Calculated properties

Ti3VGa2 (Cmmm) by r2SCAN meta-GGA -> energy above hull 36 meV/atom, cohesive energy 4.48 eV/atom, states at Fermi level 0.69 per eV per atom, unenhanced Sommerfeld coefficient 9.72 mJ/(mol K²), density 5.92 g/cm³
Sc4TaRh5 (P4/mmm) by r2SCAN meta-GGA -> energy above hull 49 meV/atom, cohesive energy 6.04 eV/atom, states at Fermi level 0.54 per eV per atom, unenhanced Sommerfeld coefficient 12.8 mJ/(mol K²), density 8.82 g/cm³, formation energy with spin-orbit coupling -0.915 eV/atom
TaFeCoZn (F-43m) by r2SCAN meta-GGA -> energy above hull 102 meV/atom, cohesive energy 4.79 eV/atom, states at Fermi level 0.43 per eV per atom, unenhanced Sommerfeld coefficient 4.04 mJ/(mol K²), density 11.47 g/cm³, formation energy with spin-orbit coupling -0.086 eV/atom
ZnAl (Cm) by r2SCAN meta-GGA -> energy above hull 37 meV/atom, cohesive energy 2.49 eV/atom, states at Fermi level 0.32 per eV per atom, unenhanced Sommerfeld coefficient 1.50 mJ/(mol K²), density 5.02 g/cm³
ZnCr3(SO4)6 (R3) by r2SCAN+U -> energy above hull 18 meV/atom, states at Fermi level 0.20 per eV per atom, unenhanced Sommerfeld coefficient 16.0 mJ/(mol K²), density 3.12 g/cm³
Pt3In2 with Ga on 1 of 8 In sites by r2SCAN meta-GGA -> volume change on forming from the elements -3.82 %, heat of formation -0.589 eV/atom, energy above competing phases -0.0020 eV/atom
LaCu2GaGe (P4/nmm) by r2SCAN meta-GGA -> energy above hull 0.0 meV/atom, cohesive energy 4.26 eV/atom, states at Fermi level 0.40 per eV per atom, unenhanced Sommerfeld coefficient 4.65 mJ/(mol K²), density 7.50 g/cm³
NiIr2O6 (P321) by r2SCAN+U -> energy above hull 77 meV/atom, states at Fermi level 0.45 per eV per atom, unenhanced Sommerfeld coefficient 9.54 mJ/(mol K²), density 9.86 g/cm³, formation energy with spin-orbit coupling -1.000 eV/atom
Ba2MgZn7 (P-4m2) by r2SCAN meta-GGA -> energy above hull 62 meV/atom, cohesive energy 1.78 eV/atom, states at Fermi level 0.77 per eV per atom, unenhanced Sommerfeld coefficient 18.1 mJ/(mol K²), density 5.49 g/cm³
BaSrY2S5 (Cmcm) by PET-MAD, harmonic, at constant volume, on a structure that the potential relaxed and DFT didn't -> harmonic heat capacity at 298 K by a learned potential 209.7 J/(mol K)
CoAgCu6 (Pmm2) by PBEsol+DMFT -> electronic heat capacity coefficient γ 29.552 mJ/(mol K²)
EuIBr (Pnma) by r2SCAN+rVV10 -> isochoric heat capacity (50 K) 46.5 J/(mol K), isochoric heat capacity (100 K) 65.4 J/(mol K), isochoric heat capacity (200 K) 72.3 J/(mol K), isochoric heat capacity (298 K) 73.8 J/(mol K), isochoric heat capacity (600 K) 74.4 J/(mol K), isochoric heat capacity (1000 K) 74.7 J/(mol K)